We ran r2SCAN+rVV10 on triclinic C$_{12}$H$_{16}$N$_2$O$_3$ [P-1] and found that its electrons per atom (filled shells, C 2p) is 2.8, its band centre from the valence band top (filled shells, C 2p) is -4.41 eV, its electrons per atom (filled shells, H 1s) is 0.7, its band centre from the valence band top (filled shells, H 1s) is -5.10 eV, its electrons per atom (filled shells, O 2p) is 4.5 and its band centre from the valence band top (filled shells, O 2p) is -3.40 eV.
We ran DFT (r2SCAN) on monoclinic Na$_2$HPO$_3$ [P2$_1$/c] and found that its electrons per atom (filled shells, H 1s) is 1.1, its band centre from the valence band top (filled shells, H 1s) is -3.71 eV, its electrons per atom (filled shells, P 3p) is 1.5, its band centre from the valence band top (filled shells, P 3p) is -4.80 eV, its electrons per atom (filled shells, O 2p) is 5.1 and its band centre from the valence band top (filled shells, O 2p) is -2.10 eV.
We ran DFT (r2SCAN) on tetragonal Sr$_2$AuZn$_4$Ge$_3$ [P-4m2] and found that its electrons per atom (filled shells, Ge 4p) is 4.0 and its band centre from the Fermi level (filled shells, Ge 4p) is -2.75 eV.
We ran DFT (r2SCAN) on Na$_4$Ga$_3$Si$_3$O$_{12}$Br sodalite and found that its electrons per atom (filled shells, Ga 4s) is 0.5, its band centre from the valence band top (filled shells, Ga 4s) is -6.01 eV, its electrons per atom (filled shells, Ga 4p) is 0.8, its band centre from the valence band top (filled shells, Ga 4p) is -3.36 eV, its electrons per atom (filled shells, Si 3p) is 0.9 and its band centre from the valence band top (filled shells, Si 3p) is -3.43 eV.
When KGd(CO3)F2 [Fddd] is calculated with DFT (r2SCAN), the electrons per atom (filled shells, C 2p) is 1.4, the band centre from the valence band top (filled shells, C 2p) is -5.90 eV, the electrons per atom (filled shells, O 2p) is 4.8, the band centre from the valence band top (filled shells, O 2p) is -2.99 eV, the electrons per atom (filled shells, F 2p) is 5.6 and the band centre from the valence band top (filled shells, F 2p) is -3.25 eV.
We ran DFT (r2SCAN) on cubic Ba$_2$TbSbO$_6$ [Fm-3m] and found that its electrons per atom (filled shells, Ba 5p) is 5.9, its band centre from the valence band top (filled shells, Ba 5p) is -10.70 eV, its electrons per atom (filled shells, Tb 5d) is 1.4, its band centre from the valence band top (filled shells, Tb 5d) is -2.46 eV, its electrons per atom (filled shells, Sb 5s) is 0.7 and its band centre from the valence band top (filled shells, Sb 5s) is -7.19 eV.
We ran DFT (r2SCAN) on TlSe-type KInS$_2$ and found that its electrons per atom (filled shells, K 3p) is 6.0, its band centre from the valence band top (filled shells, K 3p) is -12.94 eV, its electrons per atom (filled shells, In 5s) is 0.9, its band centre from the valence band top (filled shells, In 5s) is -5.44 eV, its electrons per atom (filled shells, In 5p) is 1.5 and its electrons per atom (filled shells, S 3p) is 4.9.
When orthorhombic Ni$_2$Pd [Pnma] is calculated with DFT (r2SCAN), the electrons per atom (filled shells, Ni 3d) is 8.8, the band centre from the Fermi level (filled shells, Ni 3d) is -2.06 eV, the electrons per atom (filled shells, Pd 4d) is 9.3 and the band centre from the Fermi level (filled shells, Pd 4d) is -3.40 eV.
When K9O2Br3F [P-3m1] is calculated with r2SCAN+rVV10, the electrons per atom (filled shells, F 2p) is 5.8 and the band centre from the Fermi level (filled shells, F 2p) is -7.16 eV.
When monoclinic Mn$_2$Sb$_3$O$_6$Cl [P2/c] is calculated with r2SCAN+U+rVV10, the electrons per atom (filled shells, O 2p) is 5.1, the band centre from the valence band top (filled shells, O 2p) is -3.95 eV, the electrons per atom (filled shells, Cl 3p) is 5.6 and the band centre from the valence band top (filled shells, Cl 3p) is -3.24 eV.
We ran r2SCAN+rVV10 on Rb2Ag2PdCl6 [C2/m] and found that its electrons per atom (filled shells, Cl 3p) is 5.5 and its band centre from the valence band top (filled shells, Cl 3p) is -2.41 eV.
We ran DFT (r2SCAN) on tetragonal Mg$_{12}$In$_3$Ga [P4/mmm] and found that its electrons per atom (filled shells, In 5s) is 1.7, its band centre from the Fermi level (filled shells, In 5s) is -5.60 eV, its electrons per atom (filled shells, In 5p) is 3.5, its band centre from the Fermi level (filled shells, In 5p) is -2.50 eV, its electrons per atom (filled shells, Ga 4s) is 1.7 and its band centre from the Fermi level (filled shells, Ga 4s) is -6.07 eV.
When orthorhombic Tl$_2$TeS$_3$ [Pnma] is calculated with r2SCAN+rVV10, the electrons per atom (filled shells, Tl 6s) is 1.9, the band centre from the valence band top (filled shells, Tl 6s) is -4.32 eV, the electrons per atom (filled shells, Tl 6p) is 1.0, the electrons per atom (filled shells, Te 5s) is 1.8, the band centre from the valence band top (filled shells, Te 5s) is -12.02 eV and the electrons per atom (filled shells, Te 5p) is 3.2.
When cubic Au$_6$SiBi$_2$ [Fm-3m] is calculated with DFT (r2SCAN), the electrons per atom (filled shells, Au 5d) is 9.7, the band centre from the Fermi level (filled shells, Au 5d) is -4.70 eV, the electrons per atom (filled shells, Si 3p) is 3.1, the band centre from the Fermi level (filled shells, Si 3p) is -4.33 eV, the electrons per atom (filled shells, Bi 6s) is 2.0 and the band centre from the Fermi level (filled shells, Bi 6s) is -11.14 eV.
We ran r2SCAN+U on monoclinic KCaPu$_2$Br$_8$ [P2/m] and found that its electrons per atom (filled shells, K 3p) is 6.0, its band centre from the Fermi level (filled shells, K 3p) is -14.75 eV, its electrons per atom (filled shells, Pu 6d) is 1.5, its electrons per atom (filled shells, Pu 5f) is 5.6, its band centre from the Fermi level (filled shells, Pu 5f) is -1.42 eV and its electrons per atom (filled shells, Br 4p) is 5.5.
We ran DFT (r2SCAN) on tetragonal BaYAg$_2$ [P4/mmm] and found that its electrons per atom (filled shells, Ba 5p) is 6.0, its band centre from the Fermi level (filled shells, Ba 5p) is -14.28 eV, its electrons per atom (filled shells, Y 4d) is 2.2, its band centre from the Fermi level (filled shells, Y 4d) is -1.86 eV, its electrons per atom (filled shells, Ag 4d) is 9.8 and its band centre from the Fermi level (filled shells, Ag 4d) is -5.09 eV.
When monoclinic CsOsC$_3$O$_3$Cl$_3$ [P2$_1$/c] is calculated with DFT (r2SCAN), the electrons per atom (filled shells, O 2p) is 4.4, the band centre from the valence band top (filled shells, O 2p) is -5.76 eV, the electrons per atom (filled shells, Cl 3p) is 5.6 and the band centre from the valence band top (filled shells, Cl 3p) is -1.20 eV.
When triclinic C$_{13}$H$_{10}$Ag$_3$As$_2$NO$_5$ [P-1] is calculated with r2SCAN+rVV10, the electrons per atom (filled shells, Ag 4d) is 9.8, the band centre from the valence band top (filled shells, Ag 4d) is -2.33 eV, the electrons per atom (filled shells, C 2p) is 2.9, the band centre from the valence band top (filled shells, C 2p) is -5.25 eV, the electrons per atom (filled shells, As 4s) is 0.7 and the band centre from the valence band top (filled shells, As 4s) is -10.46 eV.
We ran DFT (r2SCAN) on MgAu5Te [P4/mmm] and found that its electrons per atom (filled shells, Au 5d) is 9.7, its band centre from the Fermi level (filled shells, Au 5d) is -4.53 eV, its electrons per atom (filled shells, Te 5s) is 1.9, its band centre from the Fermi level (filled shells, Te 5s) is -11.55 eV, its electrons per atom (filled shells, Te 5p) is 4.4 and its band centre from the Fermi level (filled shells, Te 5p) is -3.43 eV.
We ran r2SCAN+U on monoclinic Na$_3$MnSiO$_4$(BO$_3$) [P2$_1$/m] and found that its electrons per atom (filled shells, O 2p) is 5.1 and its band centre from the valence band top (filled shells, O 2p) is -2.40 eV.
When monoclinic CsPaOSe$_2$ [P2$_1$/m] is calculated with r2SCAN+rVV10, the electrons per atom (filled shells, O 2p) is 4.4, the band centre from the valence band top (filled shells, O 2p) is -2.98 eV, the electrons per atom (filled shells, Se 4p) is 4.5 and the band centre from the valence band top (filled shells, Se 4p) is -1.08 eV.
We ran DFT (r2SCAN) on tetragonal LaTa$_2$Ru$_2$ [I4/mmm] and found that its electrons per atom (filled shells, Ru 4d) is 7.3 and its band centre from the Fermi level (filled shells, Ru 4d) is -2.69 eV.
We ran r2SCAN+rVV10 on monoclinic C$_{10}$H$_{12}$N$_2$O$_{10}$S$_2$Zn [P2$_1$/c] and found that its electrons per atom (filled shells, N 2p) is 3.6, its band centre from the valence band top (filled shells, N 2p) is -6.47 eV, its electrons per atom (filled shells, H 1s) is 0.5, its band centre from the valence band top (filled shells, H 1s) is -6.50 eV, its electrons per atom (filled shells, Zn 3d) is 10 and its band centre from the valence band top (filled shells, Zn 3d) is -3.78 eV.
When Rb3Cu2InF9 [C2/m] is calculated with r2SCAN+U, the electrons per atom (filled shells, In 5p) is 0.5, the band centre from the Fermi level (filled shells, In 5p) is -6.78 eV, the electrons per atom (filled shells, F 2p) is 5.7 and the band centre from the Fermi level (filled shells, F 2p) is -5.21 eV.
When monoclinic YScGe$_2$O$_7$ [C2] is calculated with DFT (r2SCAN), the electrons per atom (filled shells, Y 4d) is 1.1, the band centre from the valence band top (filled shells, Y 4d) is -2.38 eV, the electrons per atom (filled shells, Sc 3d) is 1.1, the band centre from the valence band top (filled shells, Sc 3d) is -2.35 eV, the electrons per atom (filled shells, Ge 4s) is 0.5 and the band centre from the valence band top (filled shells, Ge 4s) is -6.70 eV.
When triclinic Rb$_2$TlCu$_2$Cl$_6$ [P-1] is calculated with r2SCAN+U+rVV10, the electrons per atom (filled shells, Rb 4p) is 6.0, the band centre from the Fermi level (filled shells, Rb 4p) is -10.22 eV, the electrons per atom (filled shells, Tl 6s) is 1.6, the band centre from the Fermi level (filled shells, Tl 6s) is -4.33 eV, the electrons per atom (filled shells, Tl 6p) is 1.0 and the electrons per atom (filled shells, Cu 3d) is 9.8.
We ran DFT (r2SCAN) on orthorhombic Y$_3$PdPt$_2$ [Cmmm] and found that its electrons per atom (filled shells, Y 4d) is 2.0, its band centre from the Fermi level (filled shells, Y 4d) is -2.89 eV, its electrons per atom (filled shells, Pd 4d) is 9.3, its band centre from the Fermi level (filled shells, Pd 4d) is -3.35 eV, its electrons per atom (filled shells, Pt 5d) is 9.0 and its band centre from the Fermi level (filled shells, Pt 5d) is -3.55 eV.
When monoclinic SrCr(AsO$_4$)$_2$ [C2/m] is calculated with r2SCAN+U, the electrons per atom (filled shells, Cr 3d) is 3.9, the band centre from the valence band top (filled shells, Cr 3d) is -3.01 eV, the electrons per atom (filled shells, As 4s) is 0.5, the band centre from the valence band top (filled shells, As 4s) is -8.70 eV, the electrons per atom (filled shells, As 4p) is 1.2 and the band centre from the valence band top (filled shells, As 4p) is -4.87 eV.
When hexagonal SrPt$_2$B [P6$_2$22] is calculated with DFT (r2SCAN), the electrons per atom (filled shells, Pt 5d) is 9.1, the band centre from the Fermi level (filled shells, Pt 5d) is -3.31 eV, the electrons per atom (filled shells, B 2p) is 2.6 and the band centre from the Fermi level (filled shells, B 2p) is -3.95 eV.
When Ba2Pd2Ga [C2/c] is calculated with DFT (r2SCAN), the electrons per atom (filled shells, Ba 5p) is 6.0, the band centre from the Fermi level (filled shells, Ba 5p) is -14.01 eV, the electrons per atom (filled shells, Pd 4d) is 9.5, the band centre from the Fermi level (filled shells, Pd 4d) is -2.96 eV, the electrons per atom (filled shells, Ga 4s) is 1.5 and the band centre from the Fermi level (filled shells, Ga 4s) is -6.09 eV.
When CsLaMo2O8 [P-3m1] is calculated with DFT (r2SCAN), the electrons per atom (filled shells, Mo 4d) is 3.4, the band centre from the valence band top (filled shells, Mo 4d) is -3.02 eV, the electrons per atom (filled shells, O 2p) is 4.7 and the band centre from the valence band top (filled shells, O 2p) is -1.35 eV.
We ran DFT (r2SCAN) on Ba6Os2ON6 [R-3] and found that its electrons per atom (filled shells, Ba 5p) is 5.9, its band centre from the Fermi level (filled shells, Ba 5p) is -13.75 eV, its electrons per atom (filled shells, Os 5d) is 5.8, its band centre from the Fermi level (filled shells, Os 5d) is -4.64 eV, its electrons per atom (filled shells, O 2p) is 5.3 and its band centre from the Fermi level (filled shells, O 2p) is -3.69 eV.